Simulation summary

Task: estimate the r2SCAN+U result for K3Mg2VF9 [P-3m1].
Answer: nearest neighbours (Mg–F) 1.98 Å, nearest neighbours (V–F) 2.07 Å and nearest neighbours (K–F) 2.84 Å

Q: What does r²SCAN give for HfTi5C6 [C2/m]?
A: The nearest neighbours (Ti–C) is 2.15 Å and the nearest neighbours (Hf–C) is 2.23 Å.

Q: What does r²SCAN give for Ti4HgCdN2 [P-6m2]?
A: The nearest neighbours (Ti–N) is 2.08 Å, the nearest neighbours (Ti–Hg) is 2.95 Å and the nearest neighbours (Ti–Cd) is 3.01 Å.

Q: What does r2SCAN+U give for GaV2O4 [I41/amd]?
A: The nearest neighbours (Ga–O) is 1.86 Å and the nearest neighbours (V–O) is 2.06 Å.

Q: What does r²SCAN give for Ti3Ni7As4 [C2/m]?
A: The nearest neighbours (Ni–As) is 2.28 Å, the nearest neighbours (Ti–Ni) is 2.57 Å and the nearest neighbours (Ti–As) is 2.67 Å.

Task: estimate the r²SCAN result for Na2CeYS4 [P2/m].
Answer: nearest neighbours (Y–S) 2.76 Å, nearest neighbours (Ce–S) 2.84 Å and nearest neighbours (Na–S) 2.91 Å

Task: estimate the r²SCAN result for Rh4B3 [R-3m].
Answer: nearest neighbours (Rh–B) 2.08 Å

Task: estimate the r2SCAN+rVV10 result for C12H20N6O2 [P-1].
Answer: nearest neighbours (H–N) 1.03 Å, nearest neighbours (C–H) 1.09 Å, nearest neighbours (C–O) 1.24 Å and nearest neighbours (C–N) 1.31 Å